{"compound": "Bi12SiO20 (100) on a Ba2PbO4 (001) substrate", "method": "r²SCAN+rVV10", "interface separation energy [J m⁻²]": 1.11, "minimum distance across the interface d_min [Å]": 2.11, "interfacial dipole shift [eV]": 0.812}